DFT results

At the HSE06 level, the (Na(Mg) + B(Mg)) complex in periclase (magnesium oxide) shows a total magnetization for charge state q = +1 of 1 Bohr magnetons, a total magnetization for charge state q = 0 of 0 Bohr magnetons, a total magnetization for charge state q = -1 of 1 Bohr magnetons and a total magnetization for charge state q = -2 of 0 Bohr magnetons.